- Sr2CoTcO6 (P-1): r2SCAN+U (remark: the magnetic order is undecided) largest atom-resolved magnetic moment 2.61 Bohr magnetons, μ0M 0.19 T, magnitude of the spin polarisation P at the Fermi energy 100 %, energy by which FM order is favored over the best competing order 2 meV per magnetic atom
- Li2BaSn (Fm-3m): r²SCAN mass density 4.34 g/cm3, decomposition energy (negative if stable) 50 meV atom⁻¹, cohesion energy 2.63 eV/atom, Fermi-level density of states 0.08 per eV per atom